DFT results

Task: estimate the r2SCAN+U result for rubidium vanadium(III) diphosphate in #14.
Answer: b-axis hole effective mass 22 m₀ and mh at 2° to the (001) plane normal 28 m₀